Crystal & Space group & System & Theory & Remark & Result \\
\hline
half-Heusler ScPdSb & F-43m, #216 & nitrogen substituting for antimony (N_Sb), in the growth regime where the defect forms most readily & r2SCAN with HSE06 band edges & further charges may be stable & formation energy with Fermi level at valence band top (charge -1) 5.03 eV; formation energy with Fermi level at valence band top (charge -2) 5.25 eV \\
delafossite CuAlO2 & R-3m & Al on Cu's site, in the growth that favours it most & r2SCAN with HSE06 band edges & - & formation energy with Fermi level at valence band top (charge +2) 2.60 eV; formation energy with Fermi level at valence band top (charge +1) 3.67 eV; formation energy with Fermi level at valence band top (charge 0) 5.49 eV; formation energy with Fermi level at valence band top (charge -1) 8.55 eV; formation energy with Fermi level at valence band top (charge -2) 12.12 eV \\